{"formula": "Ca2LaZn", "sg": "P4mm", "xc": "r²SCAN", "La 5d orbital occupancy per atom": 2.8, "La 5d-band center vs. E_F (occupied states) [eV]": -1.10, "La 4f orbital occupancy per atom": 0.1, "La 4f-band center vs. E_F (occupied states) [eV]": -0.75, "Zn 3d orbital occupancy per atom": 10, "Zn 3d-band center vs. E_F (occupied states) [eV]": -7.13}